crystal, symmetry, theory, remark, net moment [μB/formula unit]
V-Mn-Al compound V₃Mn₄Al, Pmmm, r²SCAN, -, 4.10
barium zinc nickel oxide Ba₃Zn₂NiO₆, C2, OFR2, another spin order may be lower, 2.00
MnPd2Cu5, Pbam, r²SCAN, -, 0.00
Mn-Pb compound Mn₃Pb, P6₃/mmc, PBEsol+SOC, another spin order may be lower, 4.79
BaZr4Re3Bi, P4/nmm, GGA-PBEsol, -, 0.00
Ba₂FeO₂F₂, I4/mmm, GGA-PBEsol, another spin order may be lower, 3.21
LiScS2, P-3m1, r²SCAN, -, 0.00
potassium lanthanum oxide KLaO₂, R3̄m, r²SCAN, -, 0.00
nickel selenide NiSe₄, P2₁, r²SCAN+rVV10, -, 0.02
Cs2CuF6, Fm-3m, GGA-PBE, -, 1.00
Tm-Ru-Al compound TmRu₂Al, Fm3̄m, GGA-PBEsol, 4f moments left out, 0.00
Bi2Zr9N6, P-31m, r²SCAN, -, 0.00
copper oxide Cu₄O, Imma, r²SCAN, the magnetic order is undecided, 0.06
Th2N2S, P-3m1, HSE, -, 0.00
cesium mercury telluride Cs₆HgTe₄, P6₃mc, r²SCAN+rVV10, -, 0.00
sodium lithium strontium arsenide NaLiSr₂As₂, Ibam, r²SCAN, -, 0.00
yttrium manganese silicide YMn₂Si₂, I4/mmm, PBEsol+SOC, other calculations of this phase find no net moment, 3.38
CaRhIr, Imma, r²SCAN, -, 0.00
LiCaP, P63mc, r²SCAN, -, 0.00
YTa3C4, Cmmm, r²SCAN, -, 0.00
uranium oxide U₃O₈, P3̄1m, HSE12s, another spin order may be lower, 2.00
barium ruthenium lead oxide Ba₂RuPbO₆, P4/mmm, GGA-PBEsol, another spin order may be lower, 2.74
Fe-Ni compound Fe₂Ni, I4/mmm, GGA-PBEsol, -, 5.44
yttrium bismuth sulfide Y₄Bi₃S, R3̄m, r²SCAN+rVV10, -, 0.00